First-principles data

Formula, Symmetry, Case, Method, Result
RbBrF6, R-3m, on the lattice of CsBrF6, r2SCAN, elastic stiffness c33 19.76 GPa; elastic stiffness c44 0.97 GPa; ν_VRH 0.366; polycrystalline longitudinal sound velocity 1.841 km/s; transverse wave speed cT in a polycrystalline solid 0.847 km/s; Debye temperature from elastic constants 107.6 K
Nb4AlC3, P63/mmc, -, optB88-vdW, elastic stiffness c33 339 GPa; elastic stiffness c44 157 GPa; elastic stiffness c66 148 GPa